DFT results

Formula & Symmetry & Functional & Remark & Result \\
\hline
Ti$_{4}$CoBi$_{2}$ & I4/mcm & r2SCAN+rVV10 & - & conventional cell volume 534.8 Å³; number of formula units Z 4; volume per atom 19.10 Å³ \\
Cd$_{3}$Zn$_{2}$S$_{5}$ & Cm & HSE & - & unit cell volume 462.7 Å³; number of formula units Z 2; volume per atom 23.14 Å³ \\
Hf$_{2}$Zr$_{3}$N$_{4}$ & P$\bar{3}$m1 & r²SCAN & - & unit cell volume (9 atoms) 119.2 Å³; volume per atom 13.24 Å³ \\
Bi3O4Br & P4/mmm & AM05 & - & volume of the conventional unit cell 144.3 Å³; number of formula units Z 1 \\
Sn$_{3}$SiGe$_{4}$ & Fmm2 & AM05 & - & unit cell volume 862.5 Å³; number of formula units Z 4; volume per atom 26.95 Å³ \\
t-zirconium oxide & - & rigid-ion Morse (force field) & doubtful & volume of the unit cell 66.04 Å³; number of atoms in the cell 6 \\
Zr$_{2}$Nb$_{3}$CN$_{4}$ & Immm & GGA-PBE & - & unit cell volume 229.1 Å³; number of formula units Z 2 \\
Hf$_{2}$N$_{2}$O & I4/mmm & r²SCAN & - & cell volume V 171.5 Å³; number of formula units Z 2; volume per atom 17.15 Å³ \\
cupric hexafluorosilicate & P$\bar{1}$ & HSE & - & unit cell volume 93.03 Å³; number of atoms in the cell 8 \\
TiNiAl & Amm2 & DFT-LDA & - & volume of the conventional unit cell (24 atoms) 317.6 Å³ \\
β-platinum(IV) oxide & Pnnm & HSE & - & unit cell volume 63.61 Å³; number of atoms in the cell 6; volume per atom 10.60 Å³ \\
RuCo3Ni2 & Pmmm & GGA-PBEsol & - & unit cell volume (Z = 1) 65.73 Å³; volume per atom 10.96 Å³ \\
MgNi$_{3}$O$_{7}$ & P$\bar{1}$ & r²SCAN & - & conventional cell volume (22 atoms) 198.0 Å³ \\
Ge3Si5 & Amm2 & Tersoff (force field) & - & conventional cell volume 335.3 Å³; number of formula units Z 2; volume per atom 20.95 Å³ \\
Hf2V3Cr & R-3m & GGA-PBE & - & unit cell volume (hexagonal axes) 287.3 Å³; number of formula units Z 3 \\
LiZn$_{2}$AlTe$_{4}$ & Pnma & r2SCAN+rVV10 & - & volume of the unit cell 926.7 Å³; number of formula units Z 4 \\
Mg$_{2}$WTe$_{2}$Cl$_{4}$ & P3m1 & r2SCAN+rVV10 & - & volume of the unit cell 212.1 Å³; number of formula units Z 1 \\
MoW$_{2}$GeSi$_{5}$ & Cm & GGA-PBE & - & unit-cell volume (18 atoms) 253.0 Å³; volume per atom 14.05 Å³ \\
CaAgAs & P-62m & WC & - & unit-cell volume (9 atoms) 188.3 Å³ \\
BiRhBr$_{6}$ & C2 & PET-OMat-S+D3(BJ) (machine-learned potential) & - & volume of the conventional unit cell 491.2 Å³; number of formula units Z 2 \\
manganese antimonide & P6$_{3}$/mmc & GGA-PBEsol & - & cell volume V 75.14 Å³; number of atoms in the cell 4; volume per atom 18.78 Å³ \\
1T-SnSe2 & P-3m1 & r2SCAN+rVV10 & - & conventional cell volume (3 atoms) 78.99 Å³ \\
Gd$_{3}$AsS$_{2}$ & P$\bar{3}$m1 & r2SCAN+rVV10 & - & volume of the unit cell 136.6 Å³; number of atoms in the cell 6; volume per atom 22.77 Å³ \\
cuprite (dicopper oxide) & - & GGA-PBE & - & conventional cell volume 80.71 Å³; number of formula units Z 2 \\
BaFe$_{2}$O$_{3}$Se & P$\bar{3}$1m & GGA-PBE & - & cell volume V (14 atoms) 257.9 Å³ \\
AuBr2 & P-1 & r2SCAN+rVV10 & - & volume of the unit cell 339.2 Å³; number of formula units Z 4 \\
RbHgBr$_{3}$ & Pm$\bar{3}$m & DFT-LDA & - & conventional cell volume (Z = 1) 161.6 Å³; volume per atom 32.32 Å³ \\
Co$_{2}$GePd$_{2}$Si$_{5}$ & P4mm & GGA-PBEsol & - & unit cell volume 129.5 Å³; number of formula units Z 1; volume per atom 12.95 Å³ \\
Chevrel-phase Mo$_{3}$Te$_{4}$ & - & HISS & - & volume of the unit cell (hexagonal axes, 42 atoms) 1080 Å³ \\
Lu$_{2}$VAsO$_{8}$ & I$\bar{4}$m2 & PET-OMAD-S (machine-learned potential) & - & unit-cell volume 311.2 Å³; number of atoms in the cell 24 \\
CsY$_{36}$N$_{36}$ & P4/mmm & r2SCAN+rVV10 & - & unit cell volume 1238 Å³; number of atoms in the cell 73 \\
CrFeCN & P3m1 & GGA-PBE & - & conventional cell volume (Z = 1) 38.61 Å³; volume per atom 9.653 Å³ \\